DFT results

Calculations on DyGa in Cmcm with r2SCAN yield a Dy-5d N(EF) per eV per Dy atom of 0.79, a Ga-4s N(EF) per eV per Ga atom of 0.007 and a Ga-4p N(EF) per eV per Ga atom of 0.27.